## SrTiTe3 in P63/mmc
DFT-PBE results
conventional cell volume: 311.5 Å³
number of formula units Z: 2

## monoclinic In2Ga3N5 in Cm, no. 8
vdW-DF2 results
volume of the unit cell: 284.9 Å³
number of atoms in the cell: 20

## orthorhombic Sc2InN3 in Immm, no. 71
SevenNet-0 (machine-learned potential) results
conventional cell volume (Z = 2): 143.5 Å³
volume per atom: 11.95 Å³

## monoclinic Ba2InSi3 in Cm, no. 8
DFT-HSE06 results
volume of the conventional unit cell: 338.7 Å³
number of formula units Z: 2
volume per atom: 28.23 Å³

## RbAlO2 in Fd-3m
DFT-r2SCAN results
unit cell volume (32 atoms): 516.8 Å³
volume per atom: 16.15 Å³

## fluorite magnesium difluoride in Fm-3m, no. 225
revPBE results
unit cell volume (12 atoms): 130.5 Å³

## hexagonal Y3WAl3Ge2 in P-62m, no. 189
DFT-r2SCAN results
unit cell volume (Z = 1): 183.4 Å³

## rhombohedral Zr3BeC3 in R3m, no. 160
DFT-PBE results
unit cell volume (hexagonal axes, Z = 3): 251.6 Å³
volume per atom: 11.98 Å³

## tetragonal BaCaZr2O6 in P4/mmm, no. 123
PET-OMAD-S (machine-learned potential) results
unit-cell volume (10 atoms): 141.7 Å³

## Ca3ZnO in Pm-3m
DFT-r2SCAN results
unit cell volume: 110.8 Å³
number of formula units Z: 1
volume per atom: 22.16 Å³

## monoclinic Cd2ZnSeTe2 in Cm, no. 8
DFT-PBEsol results
cell volume V: 358.6 Å³
number of atoms in the cell: 12

## B1 cadmium monosulfide
DFT-PBEsol results
cell volume: 157.2 Å³
number of atoms in the cell: 8
volume per atom: 19.65 Å³

## orthorhombic ScBiAs2O8 in Pnc2, no. 30
SevenNet-0 (machine-learned potential) results
volume of the conventional unit cell (24 atoms): 297.4 Å³

## tetragonal Mg4TaPt5 in P4/mmm, no. 123
DFT-r2SCAN results
cell volume: 156.2 Å³
number of formula units Z: 1

## Ti3Fe5RuGe3 in Imm2
BEEF-vdW results
unit cell volume (Z = 2): 300.2 Å³
volume per atom: 12.51 Å³

## orthorhombic KLuHf2Se6 in Amm2, no. 38
PET-OMat-S (machine-learned potential) results
conventional cell volume: 582.5 Å³
number of formula units Z: 2

## V2OsB2 in P4/mbm
DFT-r2SCAN results
cell volume: 100.1 Å³
number of atoms in the cell: 10
volume per atom: 10.01 Å³

## monoclinic Mn2VSe6 in C2/m, no. 12
r2SCAN+rVV10 results
conventional cell volume: 385.0 Å³
number of formula units Z: 2

## rhombohedral K6Pb in R-3, no. 148
DFT-r2SCAN results
cell volume V (hexagonal axes): 1423 Å³
number of atoms in the cell: 21

## cubic MnCo2Pb in Fm-3m, no. 225
DFT-HSE06 results
remark: doubtful
unit-cell volume: 264.6 Å³
number of formula units Z: 4
volume per atom: 16.54 Å³

## tetragonal Y6Cu4AgAu in I4/mmm, no. 139
DFT-r2SCAN results
unit-cell volume (24 atoms): 519.6 Å³
volume per atom: 21.65 Å³

## LaZnAsN in P63mc
PET-OMAD-S (machine-learned potential) results
conventional cell volume: 162.6 Å³
number of atoms in the cell: 8

## monoclinic Mg4O3F2 in C2/m, no. 12
DFT-PBEsol results
conventional cell volume (18 atoms): 187.5 Å³

## tetragonal InBiGe2P4 in I-4, no. 82
PET-OMat-S (machine-learned potential) results
unit-cell volume (16 atoms): 394.6 Å³